Calculated properties

Crystal  Symmetry  Functional  Result
CuCoMnO$_4$  P4$_1$22  r²SCAN+U  EFG V$_{zz}$ (Cu) -1.45 ×10²¹ V/m²; asymmetry parameter η of the Cu EFG tensor 0.94; magnitude of the Cu quadrupole coupling constant 7.71 MHz; highest NQR transition frequency for Cu 4.38 MHz; EFG V$_{zz}$ (Co) 1.06 ×10²¹ V/m²; asymmetry parameter η of the Co EFG tensor 0.03
SrSc2O4  Cmcm  DFT-r2SCAN  EFG V$_{zz}$ (Sr) -4.56 ×10²¹ V/m²; asymmetry parameter η of the Sr EFG tensor 0.80; magnitude of the Sr quadrupole coupling constant 33.6 MHz; highest NQR transition frequency for Sr 5.30 MHz; EFG V$_{zz}$ (Sc) -3.77 ×10²¹ V/m²; asymmetry parameter η of the Sc EFG tensor 0.71
Sr$_4$Ca$_4$Co$_7$FeO$_{24}$  Cm  r²SCAN+U  EFG V$_{zz}$ (Fe) 4.83 ×10²¹ V/m²; asymmetry parameter η of the Fe EFG tensor 0.10
ZrNb$_2$Si  Cmcm  DFT-r2SCAN  EFG V$_{zz}$ (Zr) 3.39 ×10²¹ V/m²; asymmetry parameter η of the Zr EFG tensor 0.98; magnitude of the Zr quadrupole coupling constant 14.4 MHz; highest NQR transition frequency for Zr 3.83 MHz; EFG V$_{zz}$ (Nb) 4.63 ×10²¹ V/m²; asymmetry parameter η of the Nb EFG tensor 0.74
Au$_6$Ge$_2$Bi  C2/m  DFT-r2SCAN  EFG V$_{zz}$ (Ge) 1.74 ×10²¹ V/m²; asymmetry parameter η of the Ge EFG tensor 0.51; magnitude of the Ge quadrupole coupling constant 8.23 MHz; highest NQR transition frequency for Ge 1.34 MHz; EFG V$_{zz}$ (Bi) 15.0 ×10²¹ V/m²
PuCdPN  R$\bar{3}$m  DFT-r2SCAN  EFG V$_{zz}$ (Cd) 10.4 ×10²¹ V/m²; asymmetry parameter η of the Cd EFG tensor 0.00; EFG V$_{zz}$ (P) 3.07 ×10²¹ V/m²; asymmetry parameter η of the P EFG tensor 0.00; EFG V$_{zz}$ (N) -2.81 ×10²¹ V/m²; asymmetry parameter η of the N EFG tensor 0.00
La$_2$AgAu$_3$Zn$_4$  P$\bar{4}$m2  DFT-r2SCAN  EFG V$_{zz}$ (La) 5.31 ×10²¹ V/m²; asymmetry parameter η of the La EFG tensor 0.14; magnitude of the La quadrupole coupling constant 26.4 MHz; highest NQR transition frequency for La 5.65 MHz; asymmetry parameter η of the Ag EFG tensor 0.00
Cs$_2$ZnCrS$_4$  Fddd  r²SCAN+rVV10  EFG V$_{zz}$ (S) -5.60 ×10²¹ V/m²; asymmetry parameter η of the S EFG tensor 0.08; magnitude of the S quadrupole coupling constant 9.40 MHz; highest NQR transition frequency for S 4.71 MHz
MgIn$_6$Sn  P4/mmm  DFT-r2SCAN  EFG V$_{zz}$ (Mg) 0.07 ×10²¹ V/m²; asymmetry parameter η of the Mg EFG tensor 0.00; magnitude of the Mg quadrupole coupling constant 0.341 MHz; highest NQR transition frequency for Mg 0.102 MHz; EFG V$_{zz}$ (Sn) 4.16 ×10²¹ V/m²; asymmetry parameter η of the Sn EFG tensor 0.00
BaIrAgIn2  P4/mmm  DFT-r2SCAN  EFG V$_{zz}$ (Ba) 2.62 ×10²¹ V/m²; asymmetry parameter η of the Ba EFG tensor 0.00; magnitude of the Ba quadrupole coupling constant 15.0 MHz; highest NQR transition frequency for Ba 7.49 MHz; EFG V$_{zz}$ (Ag) -22.2 ×10²¹ V/m²; asymmetry parameter η of the Ag EFG tensor 0.00
SrYAuTe$_2$Se  Cmcm  r²SCAN+rVV10  EFG V$_{zz}$ (Sr) -1.36 ×10²¹ V/m²; asymmetry parameter η of the Sr EFG tensor 0.30; magnitude of the Sr quadrupole coupling constant 10.0 MHz; highest NQR transition frequency for Sr 1.66 MHz; EFG V$_{zz}$ (Y) -2.10 ×10²¹ V/m²; asymmetry parameter η of the Y EFG tensor 0.60
Ra$_2$CoF$_6$  I4/mmm  r²SCAN+U  EFG V$_{zz}$ (Ra) 1.45 ×10²¹ V/m²; asymmetry parameter η of the Ra EFG tensor 0.10; EFG V$_{zz}$ (Co) 9.57 ×10²¹ V/m²; asymmetry parameter η of the Co EFG tensor 0.42; magnitude of the Co quadrupole coupling constant 97.2 MHz; highest NQR transition frequency for Co 20.5 MHz